Crystal, Space group, Theory, Result, lab value
B2 nickel monoaluminide, -, DFT-r2SCAN, mean linear thermal expansivity at 1000 K 12.8 ×10⁻⁶ K⁻¹; mean linear thermal expansivity at 1300 K 12.9 ×10⁻⁶ K⁻¹, -
Ag2Ca, Imma, DFT-r2SCAN, mean linear thermal expansivity at 100 K 14.3 ×10⁻⁶ K⁻¹; mean linear thermal expansivity at 200 K 17.3 ×10⁻⁶ K⁻¹; mean linear thermal expansivity at 300 K 18.0 ×10⁻⁶ K⁻¹; mean linear thermal expansivity at 400 K 18.3 ×10⁻⁶ K⁻¹; mean linear thermal expansivity at 500 K 18.4 ×10⁻⁶ K⁻¹; mean linear thermal expansivity at 700 K 18.6 ×10⁻⁶ K⁻¹, -
AlCo4Fe3, P4/mmm, DFT-r2SCAN, mean linear thermal expansivity at 1000 K 9.4 ×10⁻⁶ K⁻¹; mean linear thermal expansivity at 1300 K 9.4 ×10⁻⁶ K⁻¹, -
Ca3Cr2Si3O12, Ia-3d, r2SCAN+U, mean linear thermal expansivity at 1000 K 9.0 ×10⁻⁶ K⁻¹; mean linear thermal expansivity at 1300 K 9.1 ×10⁻⁶ K⁻¹, -
ferroelectric orthorhombic hafnia, -, DFT-r2SCAN, mean linear thermal expansivity at 1000 K 8.6 ×10⁻⁶ K⁻¹; mean linear thermal expansivity at 1300 K 8.6 ×10⁻⁶ K⁻¹, -
alpha-trimanganese tetraoxide, -, r2SCAN+U, mean linear thermal expansivity at 100 K 2.5 ×10⁻⁶ K⁻¹; mean linear thermal expansivity at 200 K 5.6 ×10⁻⁶ K⁻¹; mean linear thermal expansivity at 300 K 7.1 ×10⁻⁶ K⁻¹; mean linear thermal expansivity at 400 K 7.8 ×10⁻⁶ K⁻¹; mean linear thermal expansivity at 500 K 8.2 ×10⁻⁶ K⁻¹; mean linear thermal expansivity at 700 K 8.6 ×10⁻⁶ K⁻¹, linear thermal expansion coefficient 8.8 10⁻⁶/K (298 to 1073 K)
rhombohedral lanthanum gallate, R-3c, DFT-r2SCAN, mean linear thermal expansivity at 100 K 4.7 ×10⁻⁶ K⁻¹; mean linear thermal expansivity at 200 K 7.9 ×10⁻⁶ K⁻¹; mean linear thermal expansivity at 300 K 9.4 ×10⁻⁶ K⁻¹; mean linear thermal expansivity at 400 K 10.2 ×10⁻⁶ K⁻¹; mean linear thermal expansivity at 500 K 10.6 ×10⁻⁶ K⁻¹; mean linear thermal expansivity at 700 K 11.0 ×10⁻⁶ K⁻¹, "LaGaO3 (orthorhombic, Pnma): linear thermal expansion coefficient 9 10⁻⁶/K"
Mg2GeO4, Pnma, DFT-r2SCAN, mean linear thermal expansivity at 1000 K 12.4 ×10⁻⁶ K⁻¹, -
InGaN2, Pmc21, DFT-r2SCAN, mean linear thermal expansivity at 100 K 0.8 ×10⁻⁶ K⁻¹; mean linear thermal expansivity at 200 K 2.7 ×10⁻⁶ K⁻¹; mean linear thermal expansivity at 300 K 4.1 ×10⁻⁶ K⁻¹; mean linear thermal expansivity at 400 K 4.9 ×10⁻⁶ K⁻¹; mean linear thermal expansivity at 500 K 5.3 ×10⁻⁶ K⁻¹; mean linear thermal expansivity at 700 K 5.8 ×10⁻⁶ K⁻¹, -
Co3Pt5, P4/mmm, DFT-r2SCAN, mean linear thermal expansivity at 100 K 8.0 ×10⁻⁶ K⁻¹; mean linear thermal expansivity at 200 K 10.4 ×10⁻⁶ K⁻¹; mean linear thermal expansivity at 300 K 11.0 ×10⁻⁶ K⁻¹; mean linear thermal expansivity at 400 K 11.2 ×10⁻⁶ K⁻¹; mean linear thermal expansivity at 500 K 11.3 ×10⁻⁶ K⁻¹; mean linear thermal expansivity at 700 K 11.4 ×10⁻⁶ K⁻¹, -
moncheite (platinum ditelluride), -, r2SCAN+rVV10, mean linear thermal expansivity at 100 K 10.1 ×10⁻⁶ K⁻¹; mean linear thermal expansivity at 200 K 11.4 ×10⁻⁶ K⁻¹; mean linear thermal expansivity at 300 K 11.7 ×10⁻⁶ K⁻¹; mean linear thermal expansivity at 400 K 11.8 ×10⁻⁶ K⁻¹; mean linear thermal expansivity at 500 K 11.8 ×10⁻⁶ K⁻¹; mean linear thermal expansivity at 700 K 11.8 ×10⁻⁶ K⁻¹, "linear thermal expansion coefficient 27 10⁻⁶/K (Cd(OH)2 type, powder, along c, 293 to 864 K, high-temperature X-ray diffraction)"
Mn3B4, Immm, DFT-r2SCAN, mean linear thermal expansivity at 1000 K 10.0 ×10⁻⁶ K⁻¹; mean linear thermal expansivity at 1300 K 10.2 ×10⁻⁶ K⁻¹, -